| Formula | Space group | Functional | Volume per atom [Å³ per atom] |
|---|---|---|---|
| MoMn2FeSn8 | P422, tetragonal | r2SCAN | 20.8 |